formula & space group & method & result \\
\hline
CaGeTe2 & R-3m & optB86b-vdW & calculated energy band gap 1.55 eV \\
TaGaAl2 & I4/mmm & r²SCAN & nearest-neighbour spacing d(Al–Al) 2.70 Å; first-neighbor distance r(Ta–Ga) 2.70 Å \\